crystal & symmetry & functional & result \\
\hline
LaMgCu & C2/m & r²SCAN & Im ε$_{inter}$ at ħω = 3 eV 8.3; Im ε$_{inter}$ at ħω = 5 eV 5.9 \\
SrZn$_3$ & Cmcm & r²SCAN & Im ε$_{inter}$ at ħω = 0.5 eV 61; Im ε$_{inter}$ at ħω = 0.75 eV 41; Im ε$_{inter}$ at ħω = 1 eV 28; Im ε$_{inter}$ at ħω = 1.25 eV 21; Im ε$_{inter}$ at ħω = 1.5 eV 18; Im ε$_{inter}$ at ħω = 2 eV 13 \\
Ti$_2$CrIr$_2$AuAl$_2$ & P-4m2 & r²SCAN & Im ε$_{inter}$ at ħω = 3 eV 19; Im ε$_{inter}$ at ħω = 5 eV 11 \\
FeNi & I4$_1$/amd & r²SCAN & Im ε$_{inter}$ at ħω = 0.5 eV 34; Im ε$_{inter}$ at ħω = 0.75 eV 34; Im ε$_{inter}$ at ħω = 1 eV 23; Im ε$_{inter}$ at ħω = 1.25 eV 19; Im ε$_{inter}$ at ħω = 1.5 eV 22; Im ε$_{inter}$ at ħω = 2 eV 30 \\
Ca$_3$MgZn & Cmcm & r²SCAN & Im ε$_{inter}$ at ħω = 3 eV 6.1; Im ε$_{inter}$ at ħω = 5 eV 2.0 \\
CsNi$_2$F$_6$ & Fd-3m & r2SCAN+U & Im ε$_{inter}$ at ħω = 3 eV 0.70; Im ε$_{inter}$ at ħω = 5 eV 0.41 \\
Ti$_4$RhIr$_3$ & I4/mmm & r²SCAN & Im ε$_{inter}$ at ħω = 3 eV 23; Im ε$_{inter}$ at ħω = 5 eV 14 \\
Ag$_2$Au & Immm & r²SCAN & Im ε$_{inter}$ at ħω = 3 eV 3.9; Im ε$_{inter}$ at ħω = 5 eV 4.3 \\
ScPtAu$_2$ & P4mm & r²SCAN & Im ε$_{inter}$ at ħω = 3 eV 18; Im ε$_{inter}$ at ħω = 5 eV 10 \\
Hf4NbC5 & I4/m & r²SCAN & Im ε$_{inter}$ at ħω = 0.5 eV 15; Im ε$_{inter}$ at ħω = 0.75 eV 11; Im ε$_{inter}$ at ħω = 1 eV 8.4; Im ε$_{inter}$ at ħω = 1.25 eV 7.9; Im ε$_{inter}$ at ħω = 1.5 eV 8.4; Im ε$_{inter}$ at ħω = 2 eV 13 \\
TaGa$_2$Al & I4/mmm & r²SCAN & Im ε$_{inter}$ at ħω = 3 eV 34; Im ε$_{inter}$ at ħω = 5 eV 19 \\
MgPt$_6$Ge & P4/mmm & r²SCAN & Im ε$_{inter}$ at ħω = 3 eV 18; Im ε$_{inter}$ at ħω = 5 eV 7.5 \\